Calculated properties

We ran r2SCAN+U on Cs₂MnO₃ (cesium manganese oxide) (space group P2₁/m) and found that its unit-cell volume is 280.6 Å³ and its number of atoms in the cell is 12.
We ran DFT (r2SCAN) on intermetallic LaZrTaIr₂ (space group I4̄m2) and found that its unit-cell volume is 219.2 Å³ and its number of atoms in the cell is 10.
When Fe13Si3 (space group Amm2) is calculated with DFT (r2SCAN), the unit-cell volume is 369.9 Å³ and the number of formula units Z is 2.
We ran DFT (r2SCAN) on Mn2IrPd5 (space group P4/mmm) and found that its unit-cell volume is 117.2 Å³ and its number of atoms in the cell is 8.
We ran DFT (r2SCAN) on Li₃Zn₄NbS₈ (lithium zinc niobium sulfide) (space group P4̄) and found that its unit-cell volume is 655.0 Å³ and its number of formula units Z is 2.
We ran DFT (r2SCAN) on intermetallic LaNiZn (space group C2/m) and found that its unit-cell volume is 244.4 Å³, its number of atoms in the cell is 12 and its volume per atom is 20.37 Å³.
When intermetallic TiIrCoAl (space group F4̄3m) is calculated with MS-PBEl, the unit-cell volume (Z = 4) is 215.8 Å³.
We ran hybrid DFT (HSE06) on Sr₂SiGeH₁₂ (space group R3̄m) and found that its unit-cell volume (hexagonal axes) is 483.7 Å³ and its number of atoms in the cell is 48.
When anatase TiO₂ (space group I4₁/amd) is calculated with SevenNet-l3i5 (machine-learned potential), the unit-cell volume (Z = 4) is 140.8 Å³ and the volume per atom is 11.73 Å³.
We ran DFT (r2SCAN) on Sc₆Nb₂C₇H (space group Fm3̄m) and found that its unit-cell volume is 771.2 Å³ and its number of formula units Z is 4.
When intermetallic Pd₂CuBi (space group P6̄m2) is calculated with LAK, the unit-cell volume (4 atoms) is 84.72 Å³.
When NaAg₂GaF₈ (sodium silver gallium fluoride) (space group C2/m) is calculated with DFT (r2SCAN), the unit-cell volume (24 atoms) is 330.5 Å³ and the volume per atom is 13.77 Å³.
When Ce₂Te₅ (cerium telluride) (space group Cmcm) is calculated with r2SCAN+rVV10, the unit-cell volume is 876.4 Å³ and the number of formula units Z is 4.
When Li2MnTeO6 (space group C2) is calculated with SevenNet-0+D3(BJ) (machine-learned potential), the unit-cell volume is 215.3 Å³ and the number of atoms in the cell is 20.
When CaNiSi (calcium nickel silicide) (space group P2₁/c) is calculated with DFT (r2SCAN), the unit-cell volume is 222.5 Å³ and the number of atoms in the cell is 12.
When Cu₂VSeS₃ (space group Cm) is calculated with r2SCAN+D3(BJ), the unit-cell volume is 291.5 Å³ and the number of formula units Z is 2.
When Li₂SnPbSe₃ (lithium tin lead selenide) (space group Cm) is calculated with DFT (r2SCAN), the unit-cell volume (14 atoms) is 352.9 Å³.
We ran DFT (r2SCAN) on ThCr2Si2-type BaRu₂As₂ and found that its unit-cell volume (Z = 2) is 215.0 Å³ and its volume per atom is 21.50 Å³.
When LaYNb2O8 (space group P2) is calculated with DFT (PBEsol), the unit-cell volume is 153.1 Å³, the number of formula units Z is 1 and the volume per atom is 12.75 Å³.
When Zr₆PtSi₂ (zirconium platinum silicide) (space group P6̄2m) is calculated with DFT (PBEsol), the unit-cell volume is 175.0 Å³ and the number of formula units Z is 1.
When intermetallic TaFeAl (space group Cmcm) is calculated with DFT (r2SCAN), the unit-cell volume (Z = 8) is 344.4 Å³.
We ran MS-PBEl on CdP₂ (cadmium phosphide) (space group Pna2₁) and found that its unit-cell volume is 284.4 Å³ and its number of atoms in the cell is 12.
We ran PET-OMAD-S (machine-learned potential) on intermetallic PtMgPb (space group Imma) and found that its unit-cell volume is 244.1 Å³ and its number of atoms in the cell is 12.
We ran DFT (PBE) on AgAuF₉ (silver gold fluoride) (space group P1) and found that its unit-cell volume (11 atoms) is 188.2 Å³.